First-principles data

Within DFT-r2SCAN, scandium indium sulfide (Sc2InS) in R3m is found to have a ρ(300 K) of 33 μΩ·cm.
CaAu5Zn in I-4m2 (on the lattice of SrAu5Zn) was studied in DFT-PBEsol, where its ρ(300 K) equals 22 μΩ·cm.